Calculated properties

## ZrIBr2 (Ama2)
r²SCAN+rVV10 shifted to the HSE06 gap results
high-frequency dielectric constant ε∞: 12.8
long-wavelength refractive-index anisotropy: 3.284
birefringence at 589 nm: 1.922
threshold energy for direct absorption of 1 per micrometer: 0.95 eV
theoretical blueshift of the absorption onset from the bandgap: 0.23 eV

## PdSm₂BaO₅ (No. 127)
r2SCAN results
high-frequency dielectric constant ε∞: 5.17
ionic dielectric constant: 17.8
refractive index: 2.27
Δn: 0.114
normal-incidence reflectivity from ε∞: 0.151
clamped-ion polarisability: 18.2 Å³ per formula unit

## TaCu₂RbSe₄ (No. 40)
r²SCAN and r²SCAN+rVV10 results
high-frequency dielectric constant ε∞: 5.45
ionic dielectric constant: 2.32
refractive index: 2.33
Δn: 0.222
normal-incidence reflectivity from ε∞: 0.160
clamped-ion polarisability: 29.6 Å³ per formula unit

## cadmium tin phosphide (No. 122)
r2SCAN results
remark: a coarse k-mesh leaves it low
optical dielectric constant: 9.9
measured: electronic permittivity = 10 (chalcopyrite, 300 K, unpolarized, infrared)

## Ag3Ni2F7 (I4/mmm)
r²SCAN+U and HSE06 results
high-frequency dielectric constant ε∞: 2.79
ionic dielectric constant: 15.3
refractive index: 1.67
Δn: 0.012
normal-incidence reflectivity from ε∞: 0.063
clamped-ion polarisability: 13.9 Å³ per formula unit

## rhombohedral potassium iodate
r2SCAN results
high-frequency dielectric constant ε∞: 3.41
ionic dielectric constant: 5.91
refractive index: 1.85
Δn: 0.137
normal-incidence reflectivity from ε∞: 0.089
clamped-ion polarisability: 9.51 Å³ per formula unit
measured: KIO3 (triclinic, P1): refractive index = 1.828 (single crystal, at 500 nm, middle principal value)

## BaTa2O6 (Pmma)
r2SCAN results
remark: has imaginary modes
high-frequency dielectric constant ε∞: 4.63
refractive index: 2.15
Δn: 0.215
normal-incidence reflectivity from ε∞: 0.134
clamped-ion polarisability: 16.6 Å³ per formula unit
maximum polar LO phonon wavenumber: 922 cm-1

## strontium disulfide (No. 140)
HSE06 results
high-frequency dielectric constant ε∞: 4.75
refractive index: 2.18
Δn: 0.237
normal-incidence reflectivity from ε∞: 0.138
clamped-ion polarisability: 9.57 Å³ per formula unit